Calculated properties

DFT-r2SCAN gives Ag2CuPbSe4 (I-4) a unit cell volume (Z = 2) of 418.9 Å³.
MACE-MPA-0 (machine-learned potential) gives Pd5Ag4 (I4/mmm) a unit cell volume (Z = 2) of 297.5 Å³.
DFT-PBEsol predicts that Ga7P2AsSb4 (R3m) has a unit cell volume (hexagonal axes, 42 atoms) of 1059 Å³ and a volume per atom of 25.21 Å³.
DFT-PBEsol gives Ta2WV (P4/mmm) a unit cell volume (Z = 1) of 63.92 Å³.
r²SCAN+rVV10 gives As4Te3 (R-3m) a unit cell volume (hexagonal axes, 21 atoms) of 512.6 Å³.
DFT-r2SCAN predicts that NpHS (P-6m2) has a unit cell volume of 49.80 Å³ and a number of atoms in the cell of 3.
r²SCAN50 predicts that In2Al5P3Bi4 (R3m) has a unit cell volume (hexagonal axes, Z = 3) of 1146 Å³.
PET-OMat-S (machine-learned potential) predicts that YAu4In (F-43m) has a unit cell volume of 497.5 Å³, a number of atoms in the cell of 24 and a volume per atom of 20.73 Å³.
BLYP gives tetragonal TlS (I4/mcm) a unit cell volume (Z = 8) of 497.8 Å³ and a volume per atom of 31.11 Å³.
PET-OMAD-S+D3(BJ) (machine-learned potential) gives ZnGa2S4 (R-3m) a unit cell volume (hexagonal axes) of 403.2 Å³ and a number of formula units Z of 3.
DFT-r2SCAN gives B2 NiAl (Pm-3m) a unit cell volume (2 atoms) of 23.42 Å³.
WC predicts that RbNa2TeF (P4/mmm) has a unit cell volume (Z = 1) of 127.8 Å³.
DFT-PBEsol gives α-V2O5 (Pmmn) a unit cell volume (Z = 2) of 177.1 Å³ and a volume per atom of 12.65 Å³.
PET-OMat-S (machine-learned potential) gives HgSbS2 (R-3m) a unit cell volume (hexagonal axes) of 286.4 Å³, a number of atoms in the cell of 12 and a volume per atom of 23.87 Å³.
r²SCAN+rVV10 predicts that KCu3O4 (P4/mmm) has a unit cell volume (8 atoms) of 110.2 Å³.
DFT-r2SCAN predicts that Cu3Ag (Pmmn) has a unit cell volume of 103.7 Å³ and a number of atoms in the cell of 8.
MACE-MPA-0 (machine-learned potential) predicts that LaIrSn (P-62m) has a unit cell volume of 210.2 Å³ and a number of atoms in the cell of 9.
r²SCAN+rVV10 gives Rb2NiFeSe4 (Fddd) a unit cell volume of 1809 Å³ and a number of atoms in the cell of 64.
r²SCAN+D3(BJ) predicts that AgCN (R3m) (remark: doubtful: it relaxed to a cell whose proportions differ from the given one's by over 8%) has a unit cell volume (hexagonal axes, Z = 3) of 153.0 Å³.
SevenNet-0 (machine-learned potential) gives CaAu3Ni2 (P6/mmm) a unit cell volume of 110.2 Å³ and a number of atoms in the cell of 6.
r²SCAN+SOC predicts that Li2RuGa3 (R-3m) has a unit cell volume (hexagonal axes) of 289.0 Å³ and a number of formula units Z of 3.
SevenNet-0+D3(BJ) (machine-learned potential) gives Rb3PtO2 (P42/mnm) a unit cell volume (Z = 2) of 297.8 Å³.
DFT-r2SCAN predicts that AgInS2 (Amm2) has a unit cell volume (32 atoms) of 793.5 Å³.
MACE-MPA-0 (machine-learned potential) gives Eu3O2S (P-3m1) a unit cell volume (6 atoms) of 114.3 Å³ and a volume per atom of 19.05 Å³.